We ran r2SCAN meta-GGA on Sr5Al5Sn in P-6m2, #187 and found that its ε_2^inter(0.5 eV) is 21, its ε_2^inter(0.75 eV) is 20, its ε_2^inter(1 eV) is 25, its ε_2^inter(1.25 eV) is 29, its ε_2^inter(1.5 eV) is 24 and its ε_2^inter(2 eV) is 22. We ran r2SCAN+rVV10 on C20H20AsF6O4S8 in P-1, #2 and found that its ε_2^inter(3 eV) is 2.1 and its ε_2^inter(5 eV) is 2.3. We ran r2SCAN meta-GGA on Zr2GaAl5 in Pbam, #55 and found that its ε_2^inter(0.5 eV) is 49, its ε_2^inter(0.75 eV) is 34, its ε_2^inter(1 eV) is 21, its ε_2^inter(1.25 eV) is 17, its ε_2^inter(1.5 eV) is 13 and its ε_2^inter(2 eV) is 12. We ran r2SCAN meta-GGA on Mg8Sn2Si in C2/m, #12 and found that its ε_2^inter(3 eV) is 18 and its ε_2^inter(5 eV) is 2.7.